DFT results

intermetallic Ca₂Rh₂Sn [C2/c] / r2SCAN / density of states at the Fermi level with spin-orbit coupling 0.41 per eV per atom
manganese thorium nitride (Mn₂Th₃N₆) [I4/mmm] / r2SCAN / density of states at the Fermi level with spin-orbit coupling 0.02 per eV per atom
tantalum niobium antimonide (TaNb₂Sb) [P4₂/mmc] / r2SCAN / density of states at the Fermi level with spin-orbit coupling 0.31 per eV per atom
intermetallic Pt₂TiGa [I4/mmm] / r2SCAN / density of states at the Fermi level with spin-orbit coupling 0.40 per eV per atom